ZrTi3C4 (space group Cmmm); PBEsol+DMFT; electronic specific heat coefficient 2.944 mJ/(mol K²)
Y4AuC2S (space group P-6m2); r²SCAN; E_hull 57 meV per atom; E_coh 5.83 eV atom⁻¹; electronic DOS g(E_F) 0.39 per eV per atom; bare linear specific-heat coefficient γ_b 7.44 mJ/(mol K²); theoretical density 6.37 g cm⁻³; ΔE_f with SOC -1.069 eV atom⁻¹
HfMoSi4 (space group P4/mmm), (110) slab, 4.5 Å slab; PBEsol+DMFT; electronic specific heat coefficient 6.594 mJ/(mol K²)
LiYSe2 (space group R-3m); r²SCAN; heat capacity at 50 K and constant volume 32.0 J/(mol K); heat capacity at 100 K and constant volume 69.2 J/(mol K); heat capacity at 200 K and constant volume 90.4 J/(mol K); heat capacity at 298 K and constant volume 95.2 J/(mol K); heat capacity at 600 K and constant volume 98.8 J/(mol K); heat capacity at 1000 K and constant volume 99.2 J/(mol K)
BaLa2Cr2O7 (space group I4/mmm); r2SCAN+U; S_vib(50 K) 17 J/(mol K); S_vib(100 K) 66 J/(mol K); S_vib(200 K) 172 J/(mol K); S_vib(298 K) 260 J/(mol K); S_vib(600 K) 445 J/(mol K); S_vib(1000 K) 593 J/(mol K)
LaCoAl6 (space group P4/mmm); GGA-PBEsol; softest optical mode frequency at q = 0 (negative if unstable) 87.04 1/cm; average linear CTE at 300 K 10.99 10⁻⁶/K; Grüneisen constant γ at 300 K 1.472; heat capacity at 300 K under constant pressure 183.12 J/(mol K); standard entropy at 298.15 K 213.60 J/(mol K)
TiP2 (space group Pnma); r²SCAN; heat capacity at 50 K and constant volume 4.2 J/(mol K); heat capacity at 100 K and constant volume 24.6 J/(mol K); heat capacity at 200 K and constant volume 53.7 J/(mol K); heat capacity at 298 K and constant volume 63.9 J/(mol K); heat capacity at 600 K and constant volume 72.0 J/(mol K); heat capacity at 1000 K and constant volume 73.8 J/(mol K)
LaMoO4 (space group C2/c); PBEsol+DMFT; electronic specific heat coefficient 30.816 mJ/(mol K²)
Hf2PdN (space group R3m); PBEsol+DMFT; electronic specific heat coefficient 5.324 mJ/(mol K²)
Zr2Se3 (space group Cc); r²SCAN; E_hull 0.0 meV per atom; E_coh 5.38 eV atom⁻¹; electronic DOS g(E_F) 0.50 per eV per atom; bare linear specific-heat coefficient γ_b 5.90 mJ/(mol K²); theoretical density 5.95 g cm⁻³
MgV4S8 (space group F-43m); r²SCAN; heat capacity at 50 K and constant volume 39 J/(mol K); heat capacity at 100 K and constant volume 134 J/(mol K); heat capacity at 200 K and constant volume 244 J/(mol K); heat capacity at 298 K and constant volume 283 J/(mol K); heat capacity at 600 K and constant volume 313 J/(mol K); heat capacity at 1000 K and constant volume 320 J/(mol K)
La2FeRhGe4 (space group Amm2); r²SCAN; E_hull 52 meV per atom; E_coh 4.90 eV atom⁻¹; electronic DOS g(E_F) 0.39 per eV per atom; bare linear specific-heat coefficient γ_b 7.28 mJ/(mol K²); theoretical density 7.39 g cm⁻³
BaSrGa (space group I4mm); r2SCAN+rVV10; E_hull 37 meV per atom; E_coh 2.71 eV atom⁻¹; electronic DOS g(E_F) 0.65 per eV per atom; bare linear specific-heat coefficient γ_b 4.59 mJ/(mol K²); theoretical density 4.12 g cm⁻³
Sm2SCl4 (space group C2/c); r²SCAN; S_vib(50 K) 30.1 J/(mol K); S_vib(100 K) 88.9 J/(mol K); S_vib(200 K) 183.4 J/(mol K); S_vib(298 K) 247.1 J/(mol K); S_vib(600 K) 365.4 J/(mol K); S_vib(1000 K) 453.6 J/(mol K)
Sc6Ga2CO (space group P4/mmm); r²SCAN; E_hull 23 meV per atom; E_coh 5.26 eV atom⁻¹; electronic DOS g(E_F) 0.52 per eV per atom; bare linear specific-heat coefficient γ_b 12.2 mJ/(mol K²); theoretical density 4.25 g cm⁻³
Ca5Mg4Rh4 (space group I4/m); r²SCAN; E_hull 39 meV per atom; E_coh 3.35 eV atom⁻¹; electronic DOS g(E_F) 0.38 per eV per atom; bare linear specific-heat coefficient γ_b 11.6 mJ/(mol K²); theoretical density 4.08 g cm⁻³